First-principles data

Ca2NiNbO6 (P21/m) by r²SCAN+U → magnetic moment 1.0 μB per formula unit
L10 FePt (P4/mmm, tetragonal) by SCAN (remark: not the ground state) → total magnetic moment per formula unit 0.00 μB